{"formula": "NaNb₄W₂Bi", "sg": "P4/nmm", "xc": "r²SCAN+rVV10", "total spin moment [μB per formula unit]": 0.00}
{"formula": "Li₂Ba₆Ti₁₆O₃₉", "sg": "C2/m", "xc": "r²SCANh", "net moment [μB/formula unit]": 0.00}
{"formula": "GdFe₄Zn₄Al₄", "sg": "I4/mmm", "xc": "PBE+U", "net magnetic moment per formula unit [μB]": 0.46}
{"formula": "Zr₂Co₂Pb", "sg": "P4/mbm", "xc": "r2SCAN meta-GGA", "total spin moment [μB/formula unit]": 0.00}
{"formula": "PuZn₃P₃", "sg": "Cmcm", "xc": "r2SCAN meta-GGA", "net magnetic moment per formula unit [μB]": 0.00}
{"formula": "CaMnF5", "sg": "C2/c", "xc": "r²SCAN+U+rVV10", "net magnetic moment [μB per formula unit]": 0.00}
{"formula": "Mn₂SnSe₄", "sg": "I-42m", "xc": "DD-r²SCANH", "magnetic moment [μB per formula unit]": 0.00}
{"formula": "Ta₂Nb₂C₃", "sg": "C2/m", "xc": "r2SCAN meta-GGA", "magnetic moment per formula unit [μB]": 0.00}
{"formula": "CeCrP₂N₆", "sg": "C2/c", "xc": "r2SCAN meta-GGA", "magnetic moment [μB per formula unit]": 2.0}
{"formula": "K2Zn6O7", "sg": "P42/mnm", "xc": "r²SCANh", "net magnetic moment [μB/formula unit]": 0.00}
{"formula": "Ni₂TiAl", "sg": "Fm-3m", "xc": "vdW-DF-cx", "net magnetic moment [μB/formula unit]": 0.00}
{"formula": "KAlSiTe₄", "sg": "P4/nbm", "xc": "r²SCAN+rVV10", "total magnetic moment per formula unit [μB]": 0.00}